{"compound": "yttrium cobalt germanide Y3Co2Ge3", "space_group": "Cmcm", "method": "r2SCAN meta-GGA", "calculated band gap [eV]": 0.00}